Calculations on SnPbAg2Cl6 (space group R3, rhombohedral) with HSE06 yield a lowest zone-center optical phonon frequency (negative if imaginary) of 28.93 cm-1.
Calculations on MoTiSi2 (space group Immm, orthorhombic) with PBEsol yield a lowest zone-center optical phonon frequency (negative if imaginary) of -71.99 cm-1.